crystal; symmetry; system; theory; remark; result
SrAgPoF; P4/nmm; -; HSE06 hybrid DFT; -; "theoretical minimum vertical gap between the valence and conduction bands 1.28 eV; theoretical band gap in the presence of spin-orbit coupling 0.60 eV; theoretical direct band gap with SOC 0.60 eV"
C2MgNi; P4/nmm, No. 129; -; r2SCAN meta-GGA; -; theoretical band-gap energy 0.00 eV
CuAu-ordered AlCuSe2; -; p-type conduction; r2SCAN + spin-orbit coupling; -; (PF/τ)_max (300 K, abs(S) ≥ 100 μV/K) 11 ×10¹⁰ W/(m K² s)
hexagonal CdS (11-20) deposited on InSb (110); -; -; r2SCAN+rVV10; -; "work of separation W_sep 0.337 J m⁻²; d_min (film–substrate) 2.52 Å; interface dipole (ID) 0.376 eV"
Ca3N8Ta3Zr; R-3m, No. 166; -; r2SCAN meta-GGA; -; "size of the Zr NMR quadrupolar coupling CQ 14.4 MHz; highest NQR transition frequency for Zr 4.33 MHz; EFG Vzz (Ta) 16.8 ×10²¹ V/m²; ηQ(Ta) 0.14; size of the Ta NMR quadrupolar coupling CQ 1285 MHz; highest NQR transition frequency for Ta 275 MHz"
Mg2P2Sr; P-3m1, No. 164; electrons as charge carriers; r2SCAN + spin-orbit coupling; -; "maximum S²σ/τ at 300 K 16 ×10¹⁰ W/(m K² s); maximum S²σ/τ at 600 K 41 ×10¹⁰ W/(m K² s); maximum S²σ/τ at 900 K 69 ×10¹⁰ W/(m K² s)"
SrAg5Ga7; Imm2; -; r2SCAN meta-GGA; -; "hyperbolic spectral bandwidth Δ(ħω) 0.00 eV; mean ε2 over 800–2500 nm (interband only, no Drude term) 71"
amorphous Hf62Zr38 oxide; -; -; r2SCAN with HSE06's shift; a learned potential made the glass; "theoretical Tauc bandgap Eg 5.202 eV; n at 633 nm 2.118"
KGeVS3; P21/m; -; r2SCAN meta-GGA; -; Js 0.17 T
Ta3NbTe8; R-3m; -; r2SCAN+rVV10; -; DOS at EF with SOC 0.62 per eV per atom
Pb3Th5O4; P4/mmm; -; r2SCAN meta-GGA; -; "density ρ 11.19 g/cm^3; E_hull (compound itself excluded from the hull) 41 meV/atom; atomisation energy per atom 6.43 eV atom⁻¹; N(EF) 0.38 per eV per atom"
Sr3LaAs3; P213; -; r2SCAN+rVV10; -; bulk modulus 46 GPa